Simulation summary

[rev-vdW-DF2] copper monoxide (P4/nmm, No. 129): volume of the unit cell (4 atoms) = 47.28 Å³
[r2SCAN] LiAg2TaSe4 (P-42m, No. 111): cell volume V = 242.3 Å³, number of formula units Z = 1
[PBEsol] HfZr2GeO8 (Pmm2, No. 25): unit cell volume = 129.3 Å³, number of formula units Z = 1
[PBEsol] Cu3AuInSn (P3m1, No. 156): cell volume (Z = 1) = 94.85 Å³